DFT results

| Compound | Space group | Functional | Result |
|---|---|---|---|
| Ti3Nb2Ru5 | P2/m | r²SCAN | volume of the conventional unit cell (10 atoms) 149.7 Å³ |
| Si39BC39Sb | P1 | r²SCAN | unit-cell volume (Z = 1) 840.0 Å³ |
| Hf5VPd4 | Cmmm | PBEsol | unit-cell volume 355.2 Å³; number of formula units Z 2; volume per atom 17.76 Å³ |
| NbW2MoB4 | Amm2 | r2SCAN+D3(BJ) | volume of the conventional unit cell (Z = 2) 167.2 Å³ |
| tantalum carbide | P-62m | PET-MAD-S 1.6 (machine-learned potential) | cell volume V 73.07 Å³; number of atoms in the cell 6 |
| MnFe3Pd2Pt2 | P4mm | PET-OMat-S (machine-learned potential) | unit cell volume 113.4 Å³; number of formula units Z 1 |
| sodium hexafluoroindate | Fm-3m | r²SCAN | volume of the unit cell (40 atoms) 593.5 Å³ |
| LaAuGa3 | I4mm | PBEsol | unit-cell volume (10 atoms) 200.7 Å³ |
| Li3SeH | Pm-3m | PBEsol | conventional cell volume 59.31 Å³; number of atoms in the cell 5; volume per atom 11.86 Å³ |
| VWSi | Pnma | r²SCAN | cell volume V (12 atoms) 164.0 Å³ |
| CsCl-type silver fluoride | - | r²SCAN | unit cell volume (Z = 1) 26.36 Å³; volume per atom 13.18 Å³ |
| YMoAlC | Pbcm | r²SCAN | cell volume V (Z = 12) 793.9 Å³ |
| NaMgBO3 | C2/m | r²SCAN | unit cell volume 237.4 Å³; number of atoms in the cell 24 |
| AuCuAl4 | I422 | PBEsol | conventional cell volume (Z = 2) 191.8 Å³; volume per atom 15.98 Å³ |
| As2TeS2 | P4/mbm | r2SCAN+rVV10 | volume of the unit cell 240.4 Å³; number of formula units Z 2; volume per atom 24.04 Å³ |
| Sc4N2Te3 | Pnma | PBEsol | unit cell volume 788.3 Å³; number of atoms in the cell 36 |
| U2SbN2 | I4/mmm | LDA | unit cell volume 172.7 Å³; number of formula units Z 2; volume per atom 17.27 Å³ |
| Ni3As2O8 | P-1 | HSE06 | volume of the conventional unit cell (Z = 1) 155.2 Å³; volume per atom 11.94 Å³ |
| half-Heusler HfNiSn | F-43m | revPBE | volume of the conventional unit cell 233.5 Å³; number of formula units Z 4 |
| TiWS2Se2 | P-3m1 | r2SCAN+rVV10 | volume of the conventional unit cell 118.2 Å³; number of formula units Z 1; volume per atom 19.70 Å³ |
| Ti2PdN | R-3m | PBEsol | cell volume V (hexagonal axes, Z = 3) 149.0 Å³; volume per atom 12.42 Å³ |
| ordered W0.75Mo0.25S2 | Pm | MACE-MPA-0+D3(BJ) (machine-learned potential) | cell volume V 211.7 Å³; number of atoms in the cell 12; volume per atom 17.64 Å³ |
| YCoGa5 | P4/mmm | PET-OMat-S (machine-learned potential) | unit cell volume (Z = 1) 122.4 Å³; volume per atom 17.48 Å³ |
| Rh2CuAl5 | Pm | BEEF-vdW | volume of the unit cell (Z = 1) 115.5 Å³ |
| Sc7Ru6Cl2 | I4/mmm | r2SCAN+rVV10 | cell volume V 510.0 Å³; number of formula units Z 2; volume per atom 17.00 Å³ |
| Sr3LuHfO5N | Cc | r²SCAN | unit cell volume 673.2 Å³; number of atoms in the cell 44 |
| Ga5P2Sb3 | Imm2 | r²SCAN | unit cell volume 501.4 Å³; number of formula units Z 2; volume per atom 25.07 Å³ |
| InGaAl2P2Sb2 | Cm | PBEsol | unit cell volume 409.0 Å³; number of formula units Z 2 |
| bcc indium | - | PBEsol | cell volume V 51.41 Å³; number of atoms in the cell 2 |
| Zn3Ga2Al2 | P-1 | r²SCAN | unit cell volume (7 atoms) 118.3 Å³ |
| ThFe2Ge2 | I4/mmm | r²SCAN | conventional cell volume 178.0 Å³; number of formula units Z 2 |
| Ba2SrIn2P4 | C2/m | PBE0 | volume of the conventional unit cell (Z = 2) 506.8 Å³; volume per atom 28.15 Å³ |